First-principles data

* Cd4ZnS3Te2 (R3m): DFT (r2SCAN) energy of formation -0.66 eV/atom
* Rb3YF7 (Cm): DFT (r2SCAN) energy of formation -3.24 eV/atom
* Mg3Sn(CO3)4 (R32): DFT (r2SCAN) energy of formation -1.98 eV/atom
* monoclinic rubidium neptunium tin selenide Rb2NpSnSe4 (P2/m): r²SCAN+rVV10 energy of formation -1.33 eV/atom
* cubic cerium hexaboride (Pm-3m): RPBE energy of formation -0.52 eV/atom; vs lab value: formation enthalpy -351.46 kJ/mol, or -0.52038 eV/atom (298 K)
* ScZr5Ir6 (C2/m): DFT (r2SCAN) energy of formation -0.92 eV/atom
* C18H16N2S4 (P-1): N12 (remark: doubtful: it includes the strain energy of another functional's geometry) energy of formation -0.01 eV/atom
* monoclinic intermetallic Ca8RhPt2 (Cm): DFT (r2SCAN) energy of formation -0.50 eV/atom
* MgZn4O5 (P3m1): DFT (r2SCAN) energy of formation -1.88 eV/atom
* cubic intermetallic Ba3CaNi (Pm-3m): DFT (r2SCAN) energy of formation 0.06 eV/atom
* Au4GeBi2S (I4/mmm): DFT (r2SCAN) energy of formation 0.13 eV/atom
* tetragonal barium copper sulfide BaCu2S2 (I41/amd): DFT (r2SCAN) energy of formation -1.08 eV/atom
* orthorhombic intermetallic MnFe2CoNi (Fmm2): DFT (PBEsol) energy of formation 0.07 eV/atom
* monoclinic intermetallic Ca4IrIn (C2/c): DFT (r2SCAN) energy of formation -0.43 eV/atom
* rhombohedral potassium cerium neptunium sulfide K3CeNp3S8 (R-3m): r²SCAN+rVV10 energy of formation -1.97 eV/atom
* orthorhombic PdS2F (C2221): SevenNet-0 (machine-learned potential) energy of formation -0.51 eV/atom
* trigonal rubidium indium scandium sulfide Rb2InScS4 (P-3m1): optB86b-vdW energy of formation -1.48 eV/atom
* rhombohedral Sr24Nb15O60(AsO4) (R3m): DFT (r2SCAN) energy of formation -3.10 eV/atom
* monoclinic sodium silver palladium oxide Na2AgPdO4 (P2/m): DFT (r2SCAN) energy of formation -0.94 eV/atom
* CaYAgTe3 (Cmcm): r²SCAN+rVV10 energy of formation -1.34 eV/atom
* hexagonal titanium palladium germanide TiPdGe (P-62m): DFT (r2SCAN) energy of formation -0.71 eV/atom
* orthorhombic hafnium zirconium niobium sulfide HfZr2NbS8 (C222): WC energy of formation -1.41 eV/atom
* tetragonal intermetallic ZrPt2Ag (P4/mmm): mBEEF energy of formation -0.79 eV/atom
* tetragonal intermetallic Ti2CoGa2 (I41/amd): DFT (r2SCAN) energy of formation -0.46 eV/atom
* rhombohedral LiSb2Te4 (R-3m): optB86b-vdW energy of formation -0.28 eV/atom
* orthorhombic ordered Al0.75Ga0.25N (Amm2): DFT-LDA energy of formation -1.42 eV/atom
* orthorhombic intermetallic BaRhAl4 (Pmma): DFT (r2SCAN) energy of formation -0.58 eV/atom
* monoclinic ordered LiSn0.5Ge0.5S2 (Cm): DFT (PBEsol) energy of formation -0.80 eV/atom
* monoclinic CaLaFeVO6 (Pc): r²SCAN+U energy of formation -2.88 eV/atom
* trigonal intermetallic Ru2Rh2Pt (P-3m1): DFT (r2SCAN) energy of formation -0.03 eV/atom
* scheelite-type strontium molybdate(VI): vdW-DF2 energy of formation -2.95 eV/atom; vs lab value: formation enthalpy -370 kcal/mol (298 K)
* tetragonal intermetallic TiMnAl2 (P4/mmm): DFT (r2SCAN) energy of formation -0.37 eV/atom